Simulation summary

formula	symmetry	functional	remark	result
Ta6FeNi2	I4/mcm, no. 140	r²SCAN	-	unit cell volume 555.1 Å³; number of formula units Z 4; volume per atom 15.42 Å³
Ta2NbGe6	C222, no. 21	MACE-MPA-0 (machine-learned potential)	-	unit cell volume 292.2 Å³; number of formula units Z 2
MgBe7S5Se3	P3m1, no. 156	GAM	-	unit cell volume 272.3 Å³; number of atoms in the cell 16
Pd4AgAu2	C2/m, no. 12	GGA-PBEsol	-	unit cell volume 433.4 Å³; number of formula units Z 4
NbZr3Se6Te2	P3m1, no. 156	r2SCAN+D3(BJ)	-	unit cell volume (12 atoms) 311.0 Å³
Pb4P2S5Te2	R-3m, no. 166	r2SCAN+rVV10	-	unit cell volume (hexagonal axes) 980.7 Å³; number of formula units Z 3
V4Nb	R-3m	GGA-PBEsol	-	unit cell volume (hexagonal axes) 209.5 Å³; number of atoms in the cell 15
PtPdGe2Si2	R-3m, no. 166	r²SCAN	-	unit cell volume (hexagonal axes) 307.6 Å³; number of formula units Z 3
Cs2PdBr3Cl	Cmc2_1, no. 36	r2SCAN+rVV10	-	unit cell volume (Z = 4) 968.0 Å³
BaCa2Sb2	Cmc21	GGA-PBEsol	-	unit cell volume (Z = 4) 701.6 Å³
NaZnAsO4	I-4, no. 82	LDA	doubtful: it relaxed to a cell whose proportions differ from the given one's by over 8%	unit cell volume (Z = 2) 184.7 Å³
SrAl2Bi2	P63/mmc	r²SCAN	-	unit cell volume 321.8 Å³; number of atoms in the cell 10